| Formula | Space group | Method | Optical dielectric constant calculated with r2SCAN |
|---|---|---|---|
| ReO3-type uranium trioxide | - | DFT-r2SCAN | 5.84 |
| La2Pt2O7 | Fd-3m | DFT-r2SCAN | 6.94 |